First-principles data

## Ru2PtGa3(0 1 0) slab (Cmmm), film 12.7 angstroms in thickness
WC results
vacuum work function: 4.84 eV

## hexagonal tantalum disilicide(10-11) slab, 2 Si termination above Si
DFT-r2SCAN results
vacuum work function: 5.17 eV
experimental value: TaSi2 (P6222): work function = 4.71 eV (298 K)